Computed values

With r²SCAN with HSE06 band edges, we obtain for Mo_Ti in ordered PbZr0.5Ti0.5O3 (space group R3m) an unpaired-spin count for q = +2 of 0.00, an unpaired-spin count for q = +1 of 1, an unpaired-spin count for q = 0 of 2 and an unpaired-spin count for q = -1 of 3.

With DFT-r2SCAN, we obtain for ZnPtCoZr (space group F-43m) an abs(m_spin) on Co (SOC) of 1.62 μ_B.

With DFT-r2SCAN, we obtain for ScY5N6 (space group C2/m) (temp. 600 K) a phonon thermal conductivity in the a direction inside one 100 nm grain of 3.2 W/m·K, a κ_L along b in a single 100 nm grain of 3.0 W/m·K and a κ_L ∥ c (within one 100 nm grain) of 3.1 W/m·K.

With DFT-r2SCAN, we obtain for Al4AuAg3La2 (space group P-4m2) an unscreened Drude plasma frequency ħω_p of 4.68 eV, a minimum Drude plasma frequency over polarization directions of 3.77 eV, an energy of the lowest-lying plasmon of 11.84 eV, a negative of the ratio of the real to the imaginary part of the permittivity at 633 nm of 0.19, a solar energy absorption of an opaque layer of 38 % and a visible light transmittance of a 10 nm film of 31 %.

With DFT-r2SCAN, we obtain for FeMgLa2Ca (space group P4/mmm) a max. atomic-sphere spin moment m_s of 1.68 μ_B.

Calculations on TiFeRuSi (space group F-43m) with DFT-r2SCAN yield a Fröhlich polaron constant α of conduction electrons of 0.236, an e⁻ polaron binding energy of 12 meV, a polaron mass for electrons of 0.57 m_0, a Fröhlich α (holes) of 0.190, a h⁺ polaron binding energy of 9.6 meV and a polaron mass for holes of 0.39 m_0.

With r²SCAN+rVV10, we obtain for V_Te^{×} in BeHgTe2 (space group I-42d) (tellurium chemical potential at its upper limit) (remark: ends as Hg on Te's site beside a vacancy of Hg) an energy of formation of 2.1 eV.

With DFT-r2SCAN, we obtain for Cu8O7 (space group Cm) a single-crystal elastic constant C44 of 5.8 GPa, a single-crystal elastic constant C55 of 49.9 GPa, a single-crystal elastic constant C66 of 7.7 GPa, a single-crystal elastic constant C15 of -39.6 GPa, a single-crystal elastic constant C25 of -16.8 GPa and a single-crystal elastic constant C35 of 11.6 GPa.

Calculations on the 193Ir Mössbauer spectrum of Ga3Ir (space group Imm2) with DFT-r2SCAN yield an Ir isomer shift relative to Ir metal of -0.67 mm/s.

With r²SCAN+rVV10, we obtain for U2AgRb2S6 (space group C2/m) an electron effective mass for density of states calculations of 5.8 m_0, an effective density of states for electrons at T = 300 K of 3.5e+20 cm⁻³, an energy separation to the next conduction band of the same spin of 0.00 eV, an energy distance to the bottom of the conduction band of opposite spin of 0.96 eV, a hole effective mass of 1.1 m_0 and a valence-band density-of-states effective mass of 1.5 m_0.

With DFT-r2SCAN, we obtain for chalcopyrite SnBeN2 a static dielectric constant of 12.

Calculations on Rh6CoMo5 (space group Immm) with DFT-r2SCAN yield a formation energy from the elements of -0.1 eV atom⁻¹.

Calculations on I41/amd TiO2(112) on monolayer MoS2 with r²SCAN+rVV10 (remark: it rests on a soft mode; an idealized interface; this method failed its lab check) yield an inverse interface capacitance 1/C_i (ions relaxed) of 13.9 m²/F and an added EOT (electronic + ionic response) of 4.8 Å.

With G₀W₀@r²SCAN (with r²SCAN's spin-orbit coupling added), we obtain for CdMgBa3Sb2Te2 (space group R3m) a calculated E_g^dir (G0W0+SOC) of 1.31 eV and a calculated energy difference between the lowest direct and fundamental quasiparticle gaps (G₀W₀ including spin–orbit coupling) of 0.00 eV.

With HSEsol, we obtain for Al5As3S3 (space group Cm) an ε_inf of 6.34, a lowest Γ-point optical vibrational wavenumber of 84 1/cm and a wavenumber of the highest vibrational mode at the Brillouin zone center with TO–LO splitting of 474 1/cm.

With DD-RSH-CAM, we obtain for C_Si in Ba2Si (space group Pnma) (remark: further charges may be stable) an E(2+/+) - E_VBM of 0.01 eV and an E_CBM - E(2+/+) of 0.17 eV.